First-principles data

crystal & space group & method & principal EFG component V$_{zz}$ at the Sn site [×10²¹ V/m²] & electric field gradient asymmetry η at the tin nucleus \\
\hline
Ni$_{14}$IrSn & Amm2 & r2SCAN meta-GGA & -11.3 & 0.48 \\